Compound	Symmetry	Functional	Remark	Total magnetic moment [μB per formula unit]
K4RbCsP2	R-3m	LAK	-	0.00
FeLi2O2	C2/m	r²SCAN+U	-	0.00
HgTa2O6	P21/c	PBE	-	0.00
CdCu2GeTe3Se	Cm	HSE06	-	0.00
tetradymite-type Sb2Te2Se	-	rev-vdW-DF2	-	0.00
VNaTeO6	P3	r2SCAN	-	0.00
SnGaNi2Fe4	P-4m2	r2SCAN	another spin order may be lower	10.80
UCuBa2O6	I4/m	r2SCAN	-	0.00
Y2GeRuO8	C2	r2SCAN	-	0.00
Zr5SiSb3	P63/mcm	r2SCAN	-	0.00
TiZnCu2S4	I-4	r2SCAN	-	0.00
caesium manganese bromide (CsMnBr3)	P63/mmc	r2SCAN	not the ground state	5.0
Pd5CuTi2	I4/mmm	TASK	other calculations of this phase find no net moment	1.28
NiY3O6	Cmc21	PBE+U	-	3.0
Ga6Co6Hf	Immm	r2SCAN	-	0.00
Cu2IO6	C2/m	r²SCAN+rVV10	the magnetic order is undecided	3.00
TiMnCu2S4	Fmm2	HSE06	-	0.00
In4Pt4Ca3	I-43m	r2SCAN	-	0.00
Mg7Ge2Bi2	Fd-3m	HSE06	-	0.00
Ni6Pd5Mn	Pmm2	PBEsol	doubtful; another spin order may be lower	8.94
Y2GeP	C2/m	HSE06	-	0.00
Co4EuAs3	P4/mmm	PBEsol	another spin order may be lower	6.92
Ni3Fe2Mn	P2/m	PBE	another spin order may be lower	10.49
BaCr3B4O12	R32	r²SCAN+U	-	8.0